Simulation summary

| Crystal | Space group | Method | Result |
|---|---|---|---|
| C18H30N12NiO8S6 | P-1 | r2SCAN+rVV10 | a-axis electron effective mass 17 m0 |
| CuInHfS3 | Cmcm | r2SCAN | a-axis electron effective mass 0.29 m0; effective mass of electrons along the crystallographic c axis 1.6 m0; effective electron mass in the b direction 3.7 m0 |
| SbClF3 | Pm | r2SCAN+rVV10 | effective electron mass in the b direction 0.53 m0; conduction-band effective mass at 23° from [101] 0.75 m0; conduction-band effective mass at 14° from [10−1] 4.4 m0 |
| K2AgCaCl5 | Cmc21 | r2SCAN+rVV10 | a-axis electron effective mass 0.43 m0; effective mass of electrons along the crystallographic c axis 0.46 m0; effective electron mass in the b direction 0.60 m0 |
| In2UBr4Cl2 | C2/m | r2SCAN+U | conduction-band effective mass at 24° from [101] 15 m0; effective electron mass in the b direction 34 m0 |
| NaYSiS4 | P21 | r2SCAN | effective electron mass in the b direction 0.99 m0; m_e* (10° from [100]) 1.3 m0; electron effective mass at 10° from the normal to the ab plane 6.2 m0 |
| SrDy2CuO5 | Pnma | r2SCAN | effective electron mass in the b direction 8.0 m0; a-axis electron effective mass 12 m0 |
| Sr5Al10Si14O48 | P1 | r2SCAN | m_e* (5° from [100]) 0.49 m0; electron effective mass at 13° from the normal to the ac plane 0.50 m0; conduction-band effective mass normal to the (001) plane 0.85 m0 |